Ge2TeS6 [P21/c] by r²SCAN+rVV10 -> unit-cell volume 919.1 Å³, number of formula units Z 4, volume per atom 25.53 Å³
AlZn2PdLa [Imm2, orthorhombic] by r²SCAN -> unit cell volume 197.1 Å³, number of atoms in the cell 10
hexagonal Na3Sb by r²SCAN+rVV10 -> cell volume 230.0 Å³, number of formula units Z 2
Li2GeSe2Te [Imm2, orthorhombic] by r²SCAN -> unit cell volume 310.0 Å³, number of atoms in the cell 12
Ru2Zr3HfN6 [P-3m1, trigonal] by GGA-PBEsol -> volume of the unit cell 137.7 Å³, number of formula units Z 1
MgGeO3 [R32] by rigid-ion Morse (force field) -> volume of the unit cell (hexagonal axes) 293.8 Å³, number of formula units Z 6
SnTl2As2O6 [P-3m1, trigonal] by r²SCAN+rVV10 -> unit cell volume 182.5 Å³, number of formula units Z 1, volume per atom 16.59 Å³
AgHfSi2 [P4/nmm, tetragonal] by HSE -> cell volume V 133.4 Å³, number of formula units Z 2
RhAgRbKF6 [F-43m, cubic] by r²SCAN -> volume of the conventional unit cell 644.5 Å³, number of formula units Z 4
Sn2Mn2O7 [Fd-3m, cubic] by PBE+U -> volume of the unit cell (88 atoms) 1075 Å³, volume per atom 12.22 Å³
Ta4Mo3 [I4mm] by PET-OMAD-S (machine-learned potential) -> volume of the conventional unit cell (14 atoms) 231.9 Å³, volume per atom 16.56 Å³
Zr2CN [P-3m1, trigonal] by PET-MAD-S 1.6 (machine-learned potential) -> volume of the conventional unit cell 50.15 Å³, number of atoms in the cell 4